DFT results

[GGA-PBE] Na2NdMnP2 in C2/c: unit cell volume (Z = 8) = 1134 Å³
[r²SCAN] SnPb2SiP4 in I-4: unit cell volume = 400.7 Å³, number of formula units Z = 2